EuSrH₂Br₂ (P4mm), 151Eu Mössbauer resonance by DFT-r2SCAN → isomer shift against EuF3 (Eu) -13.3 mm/s, quadrupole coupling (Eu) 6.89 mm/s, field gradient Vzz (Eu) 5.48 ×10²¹ V/m², field gradient's asymmetry (Eu) 0.00
PdEuGe₃ (I4mm), 151Eu Mössbauer resonance by DFT-r2SCAN → isomer shift against EuF3 (Eu) -10.9 mm/s, quadrupole coupling (Eu) 2.05 mm/s, field gradient Vzz (Eu) 1.63 ×10²¹ V/m², field gradient's asymmetry (Eu) 0.00